Computed values

Ti4SnC2Se (P-6m2) by DFT (r2SCAN) -> cell volume V (Z = 1) 113.4 Å³
tetragonal Ga2MgGeN4 (I-42m) by DFT (r2SCAN) -> cell volume V (Z = 2) 184.5 Å³
orthorhombic Ir3Y2Ge4 (Cmce) by DFT (r2SCAN) -> unit cell volume (Z = 4) 625.3 Å³
LiNbO3-type zinc metatitanate by rigid-ion Morse (force field) -> cell volume (hexagonal axes, 30 atoms) 303.4 Å³
Ru2CoNi (P3m1) by MACE-MPA-0 (machine-learned potential) -> cell volume V 50.54 Å³, number of atoms in the cell 4, volume per atom 12.63 Å³
trigonal In2Hf4BN (P-3m1) by DFT (r2SCAN) -> volume of the unit cell 142.7 Å³, number of formula units Z 1
monoclinic Zn2BaCs2Se4 (C2/m) by DFT (PBEsol) -> unit cell volume 575.9 Å³, number of formula units Z 2, volume per atom 32.00 Å³
orthorhombic TaIrNiTe2 (Pnma) by r2SCAN+rVV10 -> volume of the unit cell (20 atoms) 411.0 Å³, volume per atom 20.55 Å³
ScZr3CON2 (P4/mmm) by DFT (r2SCAN) -> conventional cell volume (8 atoms) 96.72 Å³
triclinic MoVFeO7 (P-1) by r2SCAN+U -> unit cell volume 287.6 Å³, number of atoms in the cell 20, volume per atom 14.38 Å³
trigonal GaIn5P5As (P3m1) by MACE-MPA-0 (machine-learned potential) -> cell volume (12 atoms) 315.0 Å³, volume per atom 26.25 Å³
tetragonal Mn3Ba2As2O2 (I-4m2) by HISS -> unit cell volume (Z = 2) 364.8 Å³
hexagonal Ni2Co (P63/mmc) by DFT (r2SCAN) -> unit cell volume 63.60 Å³, number of formula units Z 2, volume per atom 10.60 Å³
RuPdSi4 (R-3m) by DFT (PBE) -> conventional cell volume (hexagonal axes, 36 atoms) 564.3 Å³
NaGaAsH (P3m1) by DFT (r2SCAN) -> cell volume V (Z = 1) 73.73 Å³
ScInN2 (P3m1) by SevenNet-l3i5 (machine-learned potential) -> unit cell volume 61.10 Å³, number of atoms in the cell 4, volume per atom 15.28 Å³